Computed values

[DFT (PBEsol)] TaHfSc2O (P4/mmm, tetragonal): formation energy from the elements = -1.1 eV per atom
[r2SCAN meta-GGA] Sc2Pd3Ga (P-3m1): formation energy from the elements = -0.9 eV per atom
[r2SCAN+rVV10] ZrBaGeO5 (C2/c, monoclinic) (remark: doubtful: it includes the strain energy of another functional's geometry): formation energy from the elements = -3.0 eV per atom
[r2SCAN+rVV10] SnLiNaTe2 (Pnma, orthorhombic): formation energy from the elements = -0.8 eV per atom
[rev-vdW-DF2] GaAlAu2Se4 (I222, orthorhombic): formation energy from the elements = -0.5 eV per atom
[TPSS] InIr2Hf (P4/mmm, tetragonal): formation energy from the elements = -0.6 eV per atom
[r2SCAN meta-GGA] Sr6ZnHfB6O18 (R-3, rhombohedral): formation energy from the elements = -3.0 eV per atom
[r2SCAN+U] Cs2Li2NiF6 (C2/m): formation energy from the elements = -2.8 eV per atom